Computed values

## MoY₂O₆ (space group C2/c)
r2SCAN meta-GGA results
shortest Mo–O distance: 1.79 Å
shortest Y–O distance: 2.17 Å

## TiHfSc (space group Cmcm)
r2SCAN meta-GGA results
shortest Hf–Ti distance: 2.98 Å
shortest Sc–Hf distance: 3.10 Å

## Aurivillius-phase calcium bismuth tantalate (space group Cmc2₁)
r2SCAN meta-GGA results
shortest Ta–O distance: 1.88 Å
shortest Bi–O distance: 2.17 Å
shortest Ca–O distance: 2.36 Å

## PtMn₂O₆ (space group P321)
r²SCAN+U results
shortest Mn–O distance: 1.90 Å
shortest Pt–O distance: 1.97 Å